First-principles data

Calculations on nickel(II) aluminate in P4122 with r2SCAN+U yield an E_hull of 0.0 meV atom⁻¹ and a ρ of 4.52 g/cm³. As measured, NiAl2O4 (spinel, Fd-3m) has a density of 4.45 g/cm³.